| Compound | Symmetry | System | Theory | Result |
|---|---|---|---|---|
| Ag2CuF4 | Cmmm | - | hybrid DFT (HSE06) | calculated least direct gap 1.68 eV |
| Cs2GeI4 | I4/mmm | - | hybrid DFT (HSE06) | calculated least direct gap 1.35 eV; calculated band gap with spin-orbit coupling 1.20 eV; calculated least direct gap with spin-orbit coupling 1.20 eV |
| Cu2AlBSe4 | I-4 | Cu on Al's site | hybrid DFT (HSE06) | transition level above valence band (0/-1) 0.45 eV; transition level below conduction band (0/-1) 2.19 eV; transition level above valence band (-1/-2) 1.19 eV; transition level below conduction band (-1/-2) 1.45 eV |
| C6H6O8N4 | P21/c | - | r2SCAN+rVV10 | density 1.92 g/cm³; energy above competing phases 526 meV/atom; cohesive energy 4.61 eV/atom |